Simulation summary

| Crystal | Symmetry | experiment | Method | Result |
|---|---|---|---|---|
| K3CrO6H6 | R-3c | - | r2SCAN+U | maximum local spin magnetic moment μ_spin within a sphere 2.49 μ_B; average spin splitting in the highest 1 eV of occupied states 0.000 eV; avg. spin splitting (CBM to CBM + 1 eV) 0.011 eV; relative energy of the lowest-lying non-altermagnetic spin structure (lowest altermagnet taken as zero) 0.0 meV per magnetic atom |
| Ta2O5 | Pbam | Ta2O5 (phase not stated): formation enthalpy = -488.8 kcal/mol (298 K, combustion calorimetry) | LDA | formation energy per atom -3.05 eV atom⁻¹ |
| Al5Ru | P2/m | - | WC | DOS within ~0.2 eV of EF 0.404 states/eV per atom |
| Mg4Al | Immm | - | r2SCAN | first-neighbor distance r(Mg–Mg) 2.96 Å; NN Mg–Al separation 3.05 Å |